DFT results

tetragonal AgAu₅ (space group P4/mmm)
functional: r2SCAN meta-GGA
ε2 at 3 eV excluding the intraband (Drude) term: 7.6
ε2 at 5 eV excluding the intraband (Drude) term: 4.4

tetragonal BaCaAs (space group I4/mmm)
functional: r2SCAN+rVV10
CIELAB lightness L*: 62
CIELAB a*: -2
CIE b*: -7
CIELAB chroma C*: 7